Simulation summary

r2SCAN+rVV10 with HSE06 band edges predicts that tetragonal Ba₂ZrO₄(110) on tetragonal CuInSe₂(101) has a valence band offset Ev(Ba₂ZrO₄) − Ev(CuInSe₂) of -1.95 eV and a conduction band offset Ec(Ba₂ZrO₄) − Ec(CuInSe₂) of 1.92 eV.
r2SCAN+rVV10 with HSE06 band edges gives cubic SiGe(110) on orthorhombic Ag₂SO₄(011) a valence band offset Ev(SiGe) − Ev(Ag₂SO₄) of 2.83 eV and a conduction band offset Ec(SiGe) − Ec(Ag₂SO₄) of 0.672 eV.